First-principles data

Compound & Space group & Theory & Result \\
\hline
HfTi2N4 & Cmcm & DFT (r2SCAN) & cell volume (28 atoms) 287.8 Å³; volume per atom 10.28 Å³ \\
LaRhIn$_{2}$ & No. 63 & DFT (r2SCAN) & cell volume 372.1 Å³; number of formula units Z 4 \\
BaSbAs & No. 38 & DFT (r2SCAN) & cell volume (12 atoms) 393.1 Å³; volume per atom 32.76 Å³ \\
Sr$_{2}$InPO$_{6}$ & No. 123 & DFT (r2SCAN) & cell volume (10 atoms) 122.7 Å³ \\
K3Ca2USe6 & C2/m & r2SCAN+rVV10 & cell volume 697.9 Å³; number of atoms in the cell 24 \\
alpha-NbPd$_{3}$ & - & DFT (PBEsol) & cell volume 119.6 Å³; number of atoms in the cell 8; volume per atom 14.95 Å³ \\
rhenium(III) chloride & No. 166 & PET-OMat (a learned potential that was trained on PBE), at its own relaxed structure and not DFT's & cell volume (hexagonal axes, 72 atoms) 2169 Å³ \\
C$_{2}$N$_{2}$S$_{3}$ & No. 62 & rVV10 & cell volume (Z = 4) 525.0 Å³ \\
NaTaSeS & No. 187 & PET-OMAD-S+D3(BJ) (machine-learned potential) & cell volume 141.8 Å³; number of formula units Z 2 \\
Fe$_{3}$Co & No. 123 & PET-OMat-S (machine-learned potential) & cell volume (4 atoms) 45.99 Å³ \\
NaCl-type magnesium selenide & - & DFT (PBE) & cell volume (8 atoms) 167.2 Å³; volume per atom 20.90 Å³ \\
Mo2TiSi2C5 & P3m1 & DFT (r2SCAN) & cell volume (Z = 1) 119.3 Å³; volume per atom 11.93 Å³ \\
IrSeF & No. 156 & DFT-LDA & cell volume (3 atoms) 46.65 Å³ \\
manganese phosphorus triselenide & No. 148 & DFT (r2SCAN) & cell volume (hexagonal axes) 740.7 Å³; number of atoms in the cell 30; volume per atom 24.69 Å³ \\
Gd$_{3}$FeO$_{6}$ & No. 36 & r2SCAN+U & cell volume (Z = 4) 556.4 Å³ \\
SnSi$_{3}$C$_{4}$ & No. 215 & PET-OMat-S (machine-learned potential) & cell volume 94.34 Å³; number of formula units Z 1 \\